orthorhombic CdSiN$_{2}$(100) slab (Pna2$_{1}$), against: water by HSE06, as a correction to r2SCAN+rVV10 -> surface HSE06 ionisation potential (IP) 6.04 eV, surface electron affinity χ calculated with HSE06 3.04 eV
GdO(NO3) (Aem2), (100) surface by HSE06, as a correction to r2SCAN+rVV10 -> surface HSE06 ionisation potential (IP) 9.03 eV, surface hybrid-functional (HSE06) electron affinity at the most stable facet 4.32 eV
orthorhombic ZnMnGeO$_{4}$(100) slab (Pnma) by HSE06, as a correction to r2SCAN+U+rVV10 (remark: about 1.2 eV more on a face of like energy) -> surface HSE06 ionisation potential (IP) 5.16 eV, surface hybrid-functional (HSE06) electron affinity at the most stable facet 2.41 eV
cubic BaLa$_{2}$O$_{4}$(100) slab (Fd-3m) by HSE06, as a correction to r2SCAN -> surface HSE06 ionisation potential (IP) 4.70 eV, surface electron affinity χ calculated with HSE06 -0.14 eV
SbSiTe₃(0001) surface (R-3) by HSE06, as a correction to r2SCAN+rVV10 -> surface HSE06 ionisation potential (IP) 4.37 eV, surface electron affinity χ calculated with HSE06 3.66 eV
orthorhombic SrSiO$_{3}$(001) slab (P2$_{1}$2$_{1}$2$_{1}$) by HSE06, as a correction to r2SCAN -> surface HSE06 ionisation potential (IP) 6.81 eV, surface electron affinity χ calculated with HSE06 0.33 eV